Computed values

DFT-HSE06 predicts that the Hf_La–Hᵢ center in hexagonal La₂O₃ has a metastable E(1+/0) - E_VBM of 1.39 eV and a metastable E_CBM - E(1+/0) of 3.92 eV.